rhombohedral AcSrAsSe (R3m, No. 160)
functional: r2SCAN+rVV10
electron density-of-states effective mass: 0.93 m_0
CB effective density of states at 300 K: 2.2e+19 cm^-3
E_CB2 − E_CB1: 2.51 eV
mh: 0.87 m_0
hole density-of-states effective mass: 1.4 m_0
300 K effective density of valence-band states NV: 4.2e+19 cm^-3